Crystal	Space group	System	Method	Remark	Result
Y₄MgCu₃	No. 47	-	r²SCAN	-	interband contribution to ε2 at 0.5 eV 73; interband contribution to ε2 at 0.75 eV 48; interband contribution to ε2 at 1 eV 34; interband contribution to ε2 at 1.25 eV 17; interband contribution to ε2 at 1.5 eV 11; interband contribution to ε2 at 2 eV 10
hexagonal perovskite Ba₅Ta₄O₁₅	-	-	r²SCAN	-	Fröhlich effective mass for holes 2.5 m_e; electron Fröhlich mass 1.3 m_e
In2Se3	Imm2	at 600 K	r2SCAN+rVV10	-	median phonon group velocity (heat-carrying modes, minimum-κ direction) 1.0 km/s; median phonon lifetime (heat-carrying modes, minimum-κ direction) 7.2 ps
SrAl4O7	C2/c	La on Sr's site	r2SCAN with HSE06 band edges	further charges may be stable	no. of unpaired electrons for defect charge +1 0.00; no. of unpaired electrons for defect charge 0 1